| formula | functional | remark | κAF at 100 K [W/(m·K)] | κAF at 150 K [W/(m·K)] | κAF at 200 K [W/(m·K)] | κAF at 250 K [W/(m·K)] | κAF at 400 K [W/(m·K)] | κAF at 500 K [W/(m·K)] |
|---|---|---|---|---|---|---|---|---|
| non-crystalline C:H (43 at.% H, 2.481 g/cc) | r2SCAN+rVV10 | a learned potential made the glass; the glass is under strong stress; this method failed its lab check; its conductivities tend to be low | 0.406 | 0.734 | 1.05 | 1.33 | 1.96 | 2.23 |
| non-crystalline SiAlON (26.6 at.% Si, 14.3 at.% Al, 27.8 at.% O and 31.3 at.% N) | r2SCAN+rVV10 | a learned potential made the glass; this method failed its lab check; its conductivities tend to be low | 0.490 | 0.765 | 0.972 | 1.13 | 1.39 | 1.49 |
| non-crystalline Ge-doped SiO2 (14 cation % Ge) | r2SCAN+rVV10 | a learned potential made the glass; this method failed its lab check; its conductivities tend to be low | 0.453 | 0.615 | 0.723 | 0.800 | 0.938 | 0.988 |
| amorphous Sb10Se90 | r2SCAN+rVV10 | a learned potential made the glass; this method failed its lab check; its conductivities tend to be low | 0.122 | 0.127 | 0.129 | 0.130 | 0.132 | 0.132 |